Computed values

* trigonal HfReS$_2$Se$_2$ [P$\bar{3}$m1, no. 164]: HSE06 (remark: another spin order may be lower) total spin moment 2.99 μB per formula unit
* tetragonal Tc$_3$FeAl$_8$ [P4/mmm, no. 123]: r2SCAN total magnetic moment 2.31 μB/formula unit
* Ti3Mn2H2 [I4/mmm]: PBEsol (remark: the magnetic order is undecided) total magnetic moment per formula unit 0.6 μB
* orthorhombic PbLu$_2$O$_4$ [Cmcm, no. 63]: HSE06 total magnetic moment per formula unit 0.00 μB
* Ni5PdAl2 [I4/mmm]: PBEsol (remark: another spin order may be lower) total magnetic moment per formula unit 1.38 μB
* tetragonal Mg$_4$As$_2$Te [I$\bar{4}$m2, no. 119]: HSE06+D3 net magnetic moment per formula unit 0.00 μB
* ZnNH [Cc]: r2SCAN magnetic moment 0.00 μB per formula unit
* triclinic La$_3$NpO$_7$ [P$\bar{1}$, no. 2]: r2SCAN magnetic moment 2.00 μB per formula unit